According to DFT (r2SCAN), cubic PdCr₂Se₄ (Fd3̄m) has an energy above hull (E_hull) of 72 meV/atom, an atomisation energy per atom of 3.66 eV/atom, a density of states at the Fermi energy of 0.45 per eV per atom, an unenhanced Sommerfeld coefficient γ of 7.49 mJ/(mol K²) and a theoretical density of 6.03 g/cm³.
According to DFT (r2SCAN), cubic HfNbMn₄ (F4̄3m) has an energy above hull (E_hull) of 38 meV/atom, an atomisation energy per atom of 4.37 eV/atom, a density of states at the Fermi energy of 0.51 per eV per atom, an unenhanced Sommerfeld coefficient γ of 7.20 mJ/(mol K²), a theoretical density of 8.77 g/cm³ and an E_form (SOC) of -0.087 eV/atom.
At the DFT (r2SCAN) level, CuAl with 2 of 10 Cu atoms replaced by Zn shows a volume change on formation from the elements of 0.978 %, an enthalpy of formation of -0.182 eV/atom and a reaction energy for formation from competing phases of 0.0098 eV/atom.
At the PBEsol+DMFT level, orthorhombic Ir₂Co₃PtAl₂ (Pmmm) shows a Sommerfeld coefficient γ of 54.920 mJ/(mol K²).
According to DFT (r2SCAN), orthorhombic V₂W₃Cr (Cmmm) has an energy above hull (E_hull) of 56 meV/atom, an atomisation energy per atom of 6.14 eV/atom, a density of states at the Fermi energy of 0.46 per eV per atom, an unenhanced Sommerfeld coefficient γ of 6.48 mJ/(mol K²), a theoretical density of 13.8 g/cm³ and an E_form (SOC) of -0.007 eV/atom.
At the DFT (r2SCAN) level, orthorhombic RbHSeO₄ (P2₁2₁2₁) shows a constant-volume heat capacity (Cv, 50 K) of 44.1 J/(mol K), a constant-volume heat capacity (Cv, 100 K) of 70.0 J/(mol K), a constant-volume heat capacity (Cv, 200 K) of 99.4 J/(mol K), a constant-volume heat capacity (Cv, 298 K) of 118.3 J/(mol K), a constant-volume heat capacity (Cv, 600 K) of 147.7 J/(mol K) and a constant-volume heat capacity (Cv, 1000 K) of 161.0 J/(mol K).
At the r²SCAN+rVV10 level, rhombohedral CoPt₃O₈ (R3̄m) shows a constant-volume heat capacity (Cv, 50 K) of 26 J/(mol K), a constant-volume heat capacity (Cv, 100 K) of 64 J/(mol K), a constant-volume heat capacity (Cv, 200 K) of 146 J/(mol K), a constant-volume heat capacity (Cv, 298 K) of 206 J/(mol K), a constant-volume heat capacity (Cv, 600 K) of 270 J/(mol K) and a constant-volume heat capacity (Cv, 1000 K) of 288 J/(mol K).
At the PBEsol+DMFT level, trigonal Ti₃TaIn₂ (P3̄m1) shows a Sommerfeld coefficient γ of 11.502 mJ/(mol K²).
At the PET-OMAD-S (machine-learned potential) level, tetragonal NiCu₂Al (P4/mmm) shows a lowest zone-centre optic mode frequency (negative when imaginary) of 174.9 cm^-1, a linear CTE α_avg (300 K) of 14.39 ppm/°C, a Grüneisen constant γ at 300 K of 2.014, a Cp at 300 K of 94.12 J/(mol K) and an entropy (298.15 K) of 113.68 J/(mol K).
According to DFT (r2SCAN), tetragonal CoIrPd (I4mm) has an energy above hull (E_hull) of 97 meV/atom, an atomisation energy per atom of 5.23 eV/atom, a density of states at the Fermi energy of 0.75 per eV per atom, an unenhanced Sommerfeld coefficient γ of 5.31 mJ/(mol K²), a theoretical density of 14.56 g/cm³ and an E_form (SOC) of 0.079 eV/atom.
At the DFT (r2SCAN) level, M'-TmTaO₄ shows a S_vib at 50 K of 8.4 J/(mol K), a S_vib at 100 K of 31.8 J/(mol K), a S_vib at 200 K of 79.8 J/(mol K), a S_vib at 298 K of 120.0 J/(mol K), a S_vib at 600 K of 209.4 J/(mol K) and a S_vib at 1000 K of 282.0 J/(mol K).
In experiments on UBe13 (Fm-3c), the Sommerfeld coefficient is 1100 mJ/(mol K²) (extrapolated to 0 K), the density is 4.37 g/cm³ and the formation enthalpy is -39.3 kcal/mol, or -0.122 eV/atom (298 K, solution calorimetry). At the DFT (r2SCAN) level, UBe13 (Fm-3c) shows an energy above hull (E_hull) of 0.0 meV/atom, an atomisation energy per atom of 4.04 eV/atom, a density of states at the Fermi energy of 0.22 per eV per atom, an unenhanced Sommerfeld coefficient γ of 7.1 mJ/(mol K²), a theoretical density of 4.41 g/cm³ and an E_form (SOC) of -0.125 eV/atom.
According to PBEsol+DMFT, orthorhombic Ca₄CuSe₅ (Immm) has a Sommerfeld coefficient γ of 7.73 mJ/(mol K²).
At the PBEsol+DMFT level, LaNiGe2Sn (I4mm) shows a Sommerfeld coefficient γ of 3.000 mJ/(mol K²).
According to DFT-PBEsol, tetragonal ordered InP₀.₂₅As₀.₅Sb₀.₂₅ (P4̄2m) has a lowest zone-centre optic mode frequency (negative when imaginary) of 45.70 cm^-1, a linear CTE α_avg (300 K) of 4.427 ppm/°C, a Grüneisen constant γ at 300 K of 0.528, a Cp at 300 K of 47.42 J/(mol K) and an entropy (298.15 K) of 78.54 J/(mol K).
According to DFT (r2SCAN), tetragonal Pr₅GeSi₂ (I4/mcm) has an energy above hull (E_hull) of 1 meV/atom, a density of states at the Fermi energy of 0.62 per eV per atom, an unenhanced Sommerfeld coefficient γ of 11.68 mJ/(mol K²), a theoretical density of 6.28 g/cm³ and a net non-4f magnetic moment of 0.97 μB per formula unit.